Simulation summary

Mg2CuGe2 (space group C2/m); r²SCAN; energy of formation: -0.2 eV/atom